First-principles data

crystal	symmetry	system	theory	result
InSbSe<sub>2</sub>	R3m	on the lattice of AlInSe2	PET-OMAD-S (machine-learned potential)	frequency of the lowest Γ-point optical mode (negative values denote imaginary frequencies) 77.43 cm⁻¹
La<sub>2</sub>O<sub>7</sub>Si<sub>2</sub>	P1	at 300 K	DFT (r2SCAN)	frequency below which phonons contribute 50% of κ<sub>L</sub> 54 cm⁻¹; frequency below which phonons contribute 90% of κ<sub>L</sub> 182 cm⁻¹